Simulation summary

Al(SO4)F in C2/c, No. 15; r2SCAN; avg. Bader vol. (Al) 3.1 Å^3; avg. Bader vol. (S) 3.2 Å^3; avg. Bader vol. (O) 14.3 Å^3; avg. Bader vol. (F) 12.8 Å^3
CaY5S6 in C2/m, No. 12; r2SCAN; avg. Bader vol. (Ca) 12.7 Å^3; avg. Bader vol. (Y) 15.4 Å^3; avg. Bader vol. (S) 27.7 Å^3
Zr4NbZn3 in P4/mmm, No. 123; r2SCAN; avg. Bader vol. (Zr) 17.1 Å^3; avg. Bader vol. (Nb) 22.6 Å^3; avg. Bader vol. (Zn) 20.2 Å^3
Ba4YbRu3O12 in Cm, No. 8; r2SCAN; avg. Bader vol. (Ba) 22.7 Å^3; avg. Bader vol. (Yb) 11.6 Å^3; avg. Bader vol. (Ru) 10.0 Å^3; avg. Bader vol. (O) 12.9 Å^3
Cs2GeSe2S in C2/m, No. 12; r2SCAN+rVV10; avg. Bader vol. (Cs) 39.7 Å^3; avg. Bader vol. (Ge) 14.9 Å^3; avg. Bader vol. (Se) 43.5 Å^3; avg. Bader vol. (S) 34.0 Å^3
NaHP2O6 in C2/c, No. 15; r2SCAN; avg. Bader vol. (Na) 9.3 Å^3; avg. Bader vol. (H) 1.1 Å^3; avg. Bader vol. (P) 3.0 Å^3; avg. Bader vol. (O) 18.1 Å^3
HfCuGe2 in P4/nmm, No. 129; r2SCAN; avg. Bader vol. (Hf) 14.0 Å^3; avg. Bader vol. (Cu) 12.7 Å^3; avg. Bader vol. (Ge) 18.9 Å^3
Ti4RhCu in Cmmm, No. 65; r2SCAN; avg. Bader vol. (Rh) 22.6 Å^3; avg. Bader vol. (Cu) 16.8 Å^3